compound; symmetry; functional; result
Sb2Ga2S5Se; C2; GGA-PBEsol; "lowest zone-centre optic mode frequency (negative when imaginary) 34.72 cm^-1; average electronic part of the relative permittivity 10.49; static refractive index n(0) averaged over directions 3.239"
PuRhPbO6; P-31c, #163; r²SCAN; mean atomic volume 14.7 Å³ per atom